Ta2WRh (space group P4/mmm) by r2SCAN → avg. Bader vol. (Ta) 14.1 Å^3, avg. Bader vol. (W) 18.6 Å^3, avg. Bader vol. (Rh) 18.5 Å^3
Ag1 F6 Pd2 (space group C2/m) by r2SCAN → avg. Bader vol. (Ag) 17.1 Å^3, avg. Bader vol. (Pd) 18.8 Å^3, avg. Bader vol. (F) 14.0 Å^3
As1 Bi3 Y4 (space group Cmmm) by r²SCAN+rVV10 → avg. Bader vol. (Y) 17.0 Å^3, avg. Bader vol. (Bi) 43.3 Å^3, avg. Bader vol. (As) 37.2 Å^3
Au1 Ge3 La2 (space group Fmmm) by r2SCAN → avg. Bader vol. (La) 23.2 Å^3, avg. Bader vol. (Au) 26.7 Å^3, avg. Bader vol. (Ge) 23.1 Å^3